Computed values

vdW-DF-cx gives SnInCdMgSr (C2) (remark: doubtful: it includes the strain energy of another functional's geometry) a ΔE_mix vs. I4mm SrMg2InSn and I4mm SrCd2InSn of -11.98 meV atom⁻¹.